Computed values

monoclinic In4CdAs4Se (space group Cm), carriers: holes, per-atom: 0.1 by DFT-r2SCAN → superconducting temperature with 0.1 holes per atom in r2SCAN 0.0 K, superconducting temperature by anisotropic theory with 0.1 holes per atom in r2SCAN 0.0 K, electron-phonon coupling λ with 0.1 holes per atom in r2SCAN 0.33, logarithmic mean energy of the phonons that couple with 0.1 holes per atom in r2SCAN 9.7 meV